Simulation summary

According to r2SCAN, V2IrPt5 (Amm2) has a net magnetic moment of 0.74 μB/formula unit.
At the r2SCAN level, Mg7GaV8O16 (P-1) shows a net magnetic moment of 0.00 μB/formula unit.
At the HSE06 level, Tl2MnSnTe4 (I-42m) shows a net magnetic moment of 0.00 μB/formula unit.
According to r2SCAN+rVV10, FeV5Te12 (P21/m) has a net magnetic moment of 9.2 μB/formula unit.
At the LDA level, MnZnS2 (P-4m2) shows a net magnetic moment of 0.00 μB/formula unit.
At the r2SCAN level, Gd3Ag2Al7 (R-3m) shows a net magnetic moment of 22.20 μB/formula unit.
According to r2SCAN+U, Ba3FeSbO7 (I4mm) has a net magnetic moment of 0.00 μB/formula unit.
According to MS-PBEl, MnPd2 (Cmcm) (remark: not the ground state) has a net magnetic moment of 4.61 μB/formula unit.
According to r2SCAN+rVV10, K4Ce3HfS8 (R-3m) has a net magnetic moment of 1.25 μB/formula unit.
According to r2SCAN, BiGaO3 (C2/c) has a net magnetic moment of 0.00 μB/formula unit.
According to r2SCAN, Y3Co2B2N3 (I4/mmm) has a net magnetic moment of 0.00 μB/formula unit.
According to r2SCAN+U+rVV10, CsCo2Cl6 (C2/m) has a net magnetic moment of 0.00 μB/formula unit.